Computed values

We ran r2SCAN on calcium tetraborate [#31] and found that its net magnetisation per formula unit is 0.00 μB.
We ran r2SCAN+rVV10 on KCuZrSe3 [#63] and found that its total magnetic moment per formula unit is 0.00 μB.
When AgBi2IrO8 [#65] is calculated with r2SCAN, the net moment is 0.00 μB/formula unit.
We ran r2SCAN+rVV10 on HfSn3O5 [#14] and found that its net moment is 0.00 μB/formula unit.
When CsLuAu2Sb2 [#164] is calculated with r2SCAN, the magnetic moment is 0.00 μB per formula unit.
When Tl2Sr4O7 [#63] is calculated with r2SCAN, the net moment per formula unit is 0.00 μB.
We ran HSE06 on IrMn [#123] and found that its total spin moment per formula unit is 0.38 μB.
When Zr4CuP [#124] is calculated with r2SCAN, the net moment is 0.00 μB/formula unit.
When PrNiGe3 [Cmmm] is calculated with r2SCAN (remark: 4f moments left out), the net magnetic moment is 0.00 μB per formula unit.
When Cs2K2PdPtC4 [#92] is calculated with r2SCAN, the total magnetic moment per formula unit is 0.00 μB.
When Ni7Zn [Fm-3m] is calculated with SCAN, the magnetic moment is 4.30 μB per formula unit.
When LiNO2 [#44] is calculated with r2SCAN, the net magnetisation per formula unit is 0.00 μB.
We ran LDA on CoPt3Ni2 [C2/m] (remark: another spin order may be lower) and found that its net magnetic moment is 4.04 μB per formula unit.
When ZnCoS2 [#115] is calculated with HSE06, the magnetic moment is 0.00 μB/formula unit.
When Ba2TlBi [Fm-3m] is calculated with r2SCAN, the total magnetic moment per formula unit is 0.00 μB.
When V2Pt3SSe9 [P3m1] is calculated with PBE+D3(BJ) (remark: another spin order may be lower), the magnetic moment is 2.50 μB/formula unit.